First-principles data

crystal  space group  functional  result
CsGaO2  No. 122  r2SCAN  conventional cell volume (16 atoms) 284.6 Å³; volume per atom 17.79 Å³
Ba2LaAs2Cl  No. 164  HSE06  conventional cell volume 204.6 Å³; number of atoms in the cell 6
AlBNP  No. 187  rev-vdW-DF2  conventional cell volume 52.11 Å³; number of atoms in the cell 4; volume per atom 13.03 Å³
Zn2HfO4  No. 12  r²SCANh  conventional cell volume (Z = 2) 177.4 Å³
Ga4Y3N7  No. 160  PET-OMat-S (machine-learned potential)  conventional cell volume (hexagonal axes, 42 atoms) 500.1 Å³
fluorite-type PtGa2  Fm-3m  PBEsol  conventional cell volume 207.7 Å³; number of formula units Z 4
Sc3YN2  P63/mmc  r2SCAN  conventional cell volume 203.0 Å³; number of atoms in the cell 12
BaMgSi4O10  No. 130  r2SCAN  conventional cell volume 915.8 Å³; number of formula units Z 4; volume per atom 14.31 Å³
ZrAs2 (zirconium diarsenide)  No. 62  PBE  conventional cell volume (12 atoms) 232.2 Å³
Sb2S5 (diantimony pentasulfide)  No. 40  r²SCAN+rVV10  conventional cell volume (28 atoms) 745.1 Å³
Cs3PSe4  No. 62  r²SCAN+rVV10  conventional cell volume (32 atoms) 1171 Å³; volume per atom 36.58 Å³
RaTe (radium telluride)  No. 221  HSEsol  conventional cell volume 77.74 Å³; number of formula units Z 1; volume per atom 38.87 Å³
LaGaTe2  R-3m  r2SCAN  conventional cell volume (hexagonal axes) 417.1 Å³; number of atoms in the cell 12
Mg3Sb2As4  Cm  r²SCAN+rVV10  conventional cell volume (Z = 16) 3336 Å³
Co2Cu2InTl  P-6m2  PBE  conventional cell volume 90.54 Å³; number of formula units Z 1; volume per atom 15.09 Å³
Au4NCl  No. 119  r2SCAN  conventional cell volume (Z = 2) 222.9 Å³
ZnNbVO6  No. 8  PET-OMat-S (machine-learned potential)  conventional cell volume (Z = 2) 220.6 Å³
Sr2HoMoO6  No. 14  r²SCAN+U  conventional cell volume 276.4 Å³; number of atoms in the cell 20
open-framework elemental silicon (Si24)  -  N12  conventional cell volume 494.2 Å³; number of atoms in the cell 24; volume per atom 20.59 Å³
CdSiF6  No. 123  LDA  conventional cell volume 131.6 Å³; number of formula units Z 1
NiSi (nickel monosilicide)  No. 59  PET-MAD-S 1.6 (machine-learned potential)  conventional cell volume (Z = 2) 45.39 Å³
Cu2FeI4  No. 82  r²SCAN+rVV10  conventional cell volume 423.6 Å³; number of formula units Z 2
BaSi5PN9  No. 31  r2SCAN  conventional cell volume (32 atoms) 378.6 Å³
Sr3NiInO6  No. 167  r2SCAN  conventional cell volume (hexagonal axes, 66 atoms) 891.7 Å³; volume per atom 13.51 Å³